DFT results

crystal  space group  theory  remark  result
chalcopyrite manganese germanium diphosphide  -  HSE  -  unit cell volume 338.2 Å³; number of atoms in the cell 16
Sr2ZrPbO6  P21/c  SevenNet-0 (machine-learned potential)  -  cell volume V 296.1 Å³; number of formula units Z 2
La2PoTe  P4/mmm, no. 123  HSE  -  unit cell volume (Z = 1) 139.4 Å³; volume per atom 34.86 Å³
HfF4 (hafnium tetrafluoride)  Fdd2, no. 43  GGA-PBEsol  doubtful  cell volume 597.3 Å³; number of atoms in the cell 40; volume per atom 14.93 Å³
Ti4TaGe5  P4/mmm, no. 123  LDA  -  conventional cell volume 152.5 Å³; number of atoms in the cell 10
Cu7Si  Immm, no. 71  r²SCAN  -  unit cell volume (Z = 2) 184.1 Å³
Na4PbCe3S8  R-3m  r²SCAN  -  unit cell volume (hexagonal axes, Z = 3) 1180 Å³
Rb2NaP  P63/mmc, no. 194  rSCAN  -  unit cell volume (8 atoms) 270.7 Å³
Pb3GeO8  R-3, no. 148  HSE  -  cell volume V (hexagonal axes, Z = 3) 412.5 Å³
YHf3BN3  Pm-3m, no. 221  r²SCAN  -  unit-cell volume (Z = 1) 102.4 Å³; volume per atom 12.80 Å³
FeTe2 (iron ditelluride)  Pa-3, no. 205  r²SCAN  -  unit cell volume (12 atoms) 296.4 Å³
CdHfO3  Cmcm  r²SCAN  -  cell volume V (20 atoms) 245.1 Å³
Mg3Pt3Ge  R-3m, no. 166  r²SCAN  -  cell volume V (hexagonal axes, Z = 3) 359.5 Å³
HgCd2ZnSe4  I-42m, no. 121  r²SCAN  -  cell volume 437.1 Å³; number of atoms in the cell 16
Pb5InBr11  C2/m, no. 12  r2SCAN+rVV10  -  unit cell volume (Z = 2) 1129 Å³; volume per atom 33.21 Å³
Li3AlGeO5  Pna21, no. 33  r2SCAN+rVV10  -  cell volume (40 atoms) 408.4 Å³
NiRh3Al3  R-3  r²SCAN  -  unit cell volume (hexagonal axes) 540.5 Å³; number of formula units Z 6; volume per atom 12.87 Å³
MgCdH3F  Amm2  GGA-PBEsol  -  unit-cell volume 137.3 Å³; number of atoms in the cell 12
MgLaNO  P4/mmm, no. 123  PET-OMAD-S (machine-learned potential)  -  volume of the conventional unit cell 59.88 Å³; number of atoms in the cell 4; volume per atom 14.97 Å³
Ga2Al3P3As2  Imm2  GGA-PBEsol  -  conventional cell volume (20 atoms) 425.0 Å³
Co2NiSi6  Cmmm, no. 65  GGA-PBE  -  unit cell volume (Z = 4) 465.3 Å³
KCu2ScB2S6  P63/m  HSE  -  unit cell volume 531.8 Å³; number of formula units Z 2
LaLuCu2O2S2  P4mm  PBEsol+U  -  unit cell volume 123.8 Å³; number of formula units Z 1
ScS2  C2/m, no. 12  r²SCAN  -  unit cell volume 255.8 Å³; number of formula units Z 4
Zr3PdZn8  R3m, no. 160  r²SCAN  -  cell volume V (hexagonal axes) 568.4 Å³; number of atoms in the cell 36
CaAl2Ge2  P-3m1  r²SCAN  -  unit cell volume 107.7 Å³; number of atoms in the cell 5
LiMg4Au5Ge5  I-4, no. 82  r²SCAN  -  volume of the conventional unit cell (Z = 2) 583.8 Å³
VAg3  Pm-3m  GGA-PBEsol  -  unit-cell volume (Z = 1) 66.18 Å³
Ti4Mo3Cu  Pmmm, no. 47  r2SCAN+rVV10  -  unit cell volume (Z = 1) 121.8 Å³
Sn4S2SeTe  Pm  rev-vdW-DF2  -  unit cell volume 222.6 Å³; number of formula units Z 1
Cr3Te  Fm-3m, no. 225  PW91  doubtful  cell volume 224.8 Å³; number of atoms in the cell 16; volume per atom 14.05 Å³
RbLiZnS2  I-4m2, no. 119  LDA  -  cell volume (10 atoms) 199.1 Å³; volume per atom 19.91 Å³